At the PBEsol level, orthorhombic TiW3 in Cmmm shows a unit cell volume of 125.2 Å³ and a number of atoms in the cell of 8.
At the r²SCAN level, tetragonal Co2Ga5Hf in I4/mmm shows a unit cell volume (Z = 2) of 227.5 Å³.
At the SevenNet-0 (machine-learned potential) level, cubic GeHfO3 in Pm-3m shows a unit cell volume of 68.33 Å³ and a number of formula units Z of 1.
At the RPBE level, bcc vanadium metal shows a unit cell volume of 27.56 Å³, a number of atoms in the cell of 2 and a volume per atom of 13.78 Å³.